formula & symmetry & case & functional & remark & result \\
\hline
hexagonal ZnS(0001)A [4H polytype] covered by Ag(111) & - & - & r2SCAN+rVV10 & this method failed a lab check: work of separation & work of separation W$_{sep}$ 0.895 J/m² \\
stannite Cu$_2$HgGeS$_4$ & - & - & r2SCAN & - & mean α$_L$ (100 K) 5.2 ppm/K; mean α$_L$ (200 K) 9.1 ppm/K; mean α$_L$ (300 K) 10.4 ppm/K; mean α$_L$ (400 K) 11.0 ppm/K; mean α$_L$ (500 K) 11.2 ppm/K; mean α$_L$ (700 K) 11.5 ppm/K \\
Pb2(CO3)Br2 & P4/mbm & - & r2SCAN & - & ⟨V$_{Bader}$⟩(Pb) 22.4 Å³; ⟨V$_{Bader}$⟩(C) 3.3 Å³; ⟨V$_{Bader}$⟩(O) 13.8 Å³; ⟨V$_{Bader}$⟩(Br) 35.3 Å³ \\
C8H18Cl6N10P6 & P-1 & - & r2SCAN+rVV10 & - & m*$_{DOS}$ (electrons) 4.5 m_e; effective density of states in the conduction band at 300 K 2.4e+20 cm⁻³; E$_{CB2}$ − E$_{CB1}$ 0.04 eV; hole effective mass 14 m_e; density of states effective mass of holes 10 m_e; hole effective density of states (Nv) at 300 K 8.4e+20 cm⁻³ \\
SrAu4In4 & P42/nmc & - & r2SCAN & - & magnitude of C$_Q$(In) 79.3 MHz; highest-frequency In NQR line 13.1 MHz \\
HfTiNb4 & C2/m & 2 + 2 superlattice & BEEF-vdW & doubtful: it includes the strain energy of another functional's geometry & E$_{form}$ 0.1 eV/atom \\
SrCaPd$_2$Si$_2$ & P4mm, tetragonal & - & PBEsol & - & average DOS within approximately ±0.2 eV of the Fermi level 0.608 states/eV per atom; Voigt–Reuss–Hill shear modulus 32.37 GPa; Young's modulus (Voigt–Reuss–Hill average) 82.10 GPa; C11 118.5 GPa; C12 25.78 GPa; C13 42.37 GPa \\
VRh3 & Pm-3m & Bi substituting for Rh, 1 in 24 & HISS & doubtful: the average over energy may be far from the value at the Fermi level itself, and can even change the other way & average DOS within approximately ±0.4 eV of the Fermi level 0.407 states/eV per atom \\
Hg$_5$S$_3$Te$_2$ & I$\bar{4}$m2, tetragonal & - & r2SCAN & without LO-TO splitting & top zone-centre optical mode 242 1/cm \\
hexagonal lanthanum(III) oxide & - & N substitutional on O (N$_{O}$) & PBE0 & - & (0/-) CTL above the VBM 2.71 eV \\
non-crystalline Si-N-O (40 at.% N and 20 at.% O, balance Si) & - & Mo substitutional on Si (Mo$_{Si}$) & HSE06 & this method missed its lab check in oxides; a learned potential made the glass; only 3 of 6 sites gave a value; often inside a band & SD of vertical charge transition level from E$_{VBM}$ across defect sites (q: +1 → +2) 0.16 eV \\
Ni$_3$Al$_{15}$Ge$_4$ & Im$\bar{3}$m, cubic & - & r2SCAN & - & Ni-3d N(E$_F$) per eV per Ni atom 0.10; Al-3p N(E$_F$) per eV per Al atom 0.15; Ge-4s N(E$_F$) per eV per Ge atom 0.022; Ge-4p N(E$_F$) per eV per Ge atom 0.33 \\
AgAsO$_3$ & C2/c, monoclinic & - & r2SCAN & - & m$_e$* 0.39 m_e \\
KMgZnCl5 & C2/c & - & r2SCAN+rVV10 shifted to the HSE06 gap & - & direct optical absorption onset E$_{onset}$ at 1 μm⁻¹ 6.10 eV; calculated optical absorption onset relative to E$_g$ 0.05 eV; direct optical absorption onset E$_{onset}$ at 10 μm⁻¹ 6.70 eV; α$_{dir}$(589 nm) 0.00 per μm; theoretical maximum power conversion efficiency of a 0.5 μm thick solar cell from direct absorption 0.0 % \\
C$_5$H$_4$O$_3$ & P2$_1$/c, monoclinic & - & HSE06 & - & calculated minimum direct band gap 4.64 eV; calculated E$_g$ (with SOC) 4.58 eV \\
RuAl$_3$ & Cmcm, orthorhombic & - & r2SCAN & - & E$_{form}$ -0.5 eV/atom \\